DFT results

La5Al3 [I4/mcm], neutral Al vacancy, site 8h at 0.16 0.66 0, Al-rich
functional: DFT (r2SCAN)
unrelaxed E_form: 1.85 eV
net moment change: 0.2 Bohr magnetons

EuO [Fm-3m]
functional: DFT (r2SCAN)
enthalpy of formation: -3.03 eV atom⁻¹
experiment: formation enthalpy = -587.4 kJ/mol (rock-salt, 298 K)

Pd4Ag3Bi [I4/mmm]
functional: DFT (r2SCAN)
electronic density of states N(EF) with SO coupling: 0.33 per eV per atom

Al3B2Sb5 [I-4m2], biaxially strained by -3% in the (001) plane
functional: DFT (PBEsol)
E(ε) − E(0): 16.23 meV/atom
mean in-plane normal stress in the tension-positive convention: -3.700 GPa